First-principles data

Task: estimate the r2SCAN+U result for cubic PbVO₃.
Answer: V–O nearest-neighbor distance 1.94 Å and Pb–O nearest-neighbor distance 2.74 Å

Task: estimate the DFT-r2SCAN result for Bi₂Cu(SeO₃)₄ in P2₁/c, no. 14.
Answer: Se–O nearest-neighbor distance 1.69 Å, Cu–O nearest-neighbor distance 1.92 Å and Bi–O nearest-neighbor distance 2.27 Å

Q: What does DFT-r2SCAN give for Ta₂Ru₃Pt₂ in C2/m, no. 12?
A: The Ta–Ru nearest-neighbor distance is 2.60 Å and the Ru–Pt nearest-neighbor distance is 2.75 Å.

Q: What does DFT-r2SCAN give for Ni₇Zn₂Ga₃ in Fmmm, no. 69?
A: The Ni–Ga nearest-neighbor distance is 2.46 Å, the nearest-neighbour Ni–Ni distance is 2.48 Å and the Ni–Zn nearest-neighbor distance is 2.48 Å.

Task: estimate the DFT-r2SCAN result for Sr₃TiRuO₇ in I4mm, no. 107.
Answer: Ru–O nearest-neighbor distance 1.95 Å, Ti–O nearest-neighbor distance 1.95 Å and Sr–O nearest-neighbor distance 2.44 Å

Q: What does r2SCAN+rVV10 give for AlPoI in P2₁/c, no. 14?
A: The Al–I nearest-neighbor distance is 2.53 Å and the Al–Po nearest-neighbor distance is 2.74 Å.

Q: What does r2SCAN+rVV10 give for Cs4ScNp3S8 in R-3m?
A: The Sc–S nearest-neighbor distance is 2.67 Å, the Np–S nearest-neighbor distance is 2.80 Å and the Cs–S nearest-neighbor distance is 3.45 Å.

Task: estimate the DFT-r2SCAN result for RbSrBO₃ in P6₃/mmc, no. 194.
Answer: B–O nearest-neighbor distance 1.39 Å, Sr–O nearest-neighbor distance 2.53 Å and Rb–O nearest-neighbor distance 2.87 Å